First-principles data

1. LiTcGa2 [I4/mmm]: DFT-r2SCAN volume of the unit cell 107.9 Å³, number of formula units Z 2, volume per atom 13.49 Å³
2. NaLiCu2Se2 [P4mm]: DFT-PBEsol volume of the unit cell 103.8 Å³, number of formula units Z 1
3. monoclinic Ge2Bi3SbTe8 [Pm]: r²SCAN+rVV10 volume of the unit cell (14 atoms) 452.0 Å³
4. cubic elemental antimony (Sb) [Pm-3m]: DFT-r2SCAN (remark: doubtful: the k-mesh, or the interpolation on it, may be too coarse) volume of the unit cell 29.62 Å³, number of atoms in the cell 1, volume per atom 29.62 Å³
5. Rh3Pt6ZnCd2 [C2/m]: HSEsol volume of the unit cell 352.3 Å³, number of formula units Z 2
6. monoclinic Co4NiIr5 [P2/c]: DFT-r2SCAN volume of the unit cell (20 atoms) 254.4 Å³, volume per atom 12.72 Å³
7. GdNiAl4Ge2 [R-3m]: MACE-MPA-0 (machine-learned potential) volume of the unit cell (hexagonal axes) 452.5 Å³, number of formula units Z 3, volume per atom 18.86 Å³
8. ScAgO2 [P63/mmc]: DFT-PBEsol volume of the unit cell (8 atoms) 108.6 Å³, volume per atom 13.57 Å³
9. Sr2H3NO6 [P-62m]: MACE-MPA-0 (machine-learned potential) volume of the unit cell 142.0 Å³, number of formula units Z 1
10. Al2ZnGeN4 [I-4]: DFT (LDA) volume of the unit cell 168.5 Å³, number of atoms in the cell 16, volume per atom 10.53 Å³
11. orthorhombic CaCo2O4 [Pnma]: DFT-r2SCAN volume of the unit cell 260.4 Å³, number of formula units Z 4
12. tetragonal Zr2CuAs4 [P-4m2]: MACE-MPA-0 (machine-learned potential) volume of the unit cell 129.1 Å³, number of atoms in the cell 7
13. tetragonal Ta4RhIn [I422]: HSE12s volume of the unit cell (Z = 2) 216.0 Å³, volume per atom 18.00 Å³
14. monoclinic CaZnBr4 [P2/m]: rev-vdW-DF2 volume of the unit cell (6 atoms) 172.0 Å³, volume per atom 28.67 Å³
15. trigonal Pd3Sn7Sb2 [P3m1]: DFT-PBE volume of the unit cell 302.6 Å³, number of atoms in the cell 12
16. trigonal Ga2PAs [P3m1]: SevenNet-0 (machine-learned potential) volume of the unit cell 177.9 Å³, number of formula units Z 2
17. monoclinic ordered Cd0.25Hg0.75S0.25Se0.75 [Pm]: HISS volume of the unit cell 222.7 Å³, number of atoms in the cell 8, volume per atom 27.83 Å³
18. monoclinic HfSnS2Se2 [P2/m]: PBE+D3(BJ) volume of the unit cell (6 atoms) 141.4 Å³
19. rhombohedral niobium(IV) sulfide (NbS2) [R-3m]: GFN1-xTB (tight binding) volume of the unit cell (hexagonal axes, Z = 3) 144.4 Å³, volume per atom 16.04 Å³
20. RhNi2Cu2Al5 [P4mm]: DFT-PBEsol volume of the unit cell 124.7 Å³, number of atoms in the cell 10
21. hexagonal bismuth(III) fluoride (BiF3) [P6_3/mmc]: PBEsol+D3(BJ) volume of the unit cell (Z = 2) 100.3 Å³
22. trigonal NbVC [P3m1]: PET-OMat-S (machine-learned potential) volume of the unit cell 37.88 Å³, number of atoms in the cell 3
23. hexagonal Mg2Be3CN2 [P6_3/mmc]: DFT-r2SCAN volume of the unit cell 133.0 Å³, number of formula units Z 2, volume per atom 8.310 Å³
24. rhombohedral BiGaO3 [R3c]: DFT-HSE06 volume of the unit cell (hexagonal axes, 30 atoms) 365.7 Å³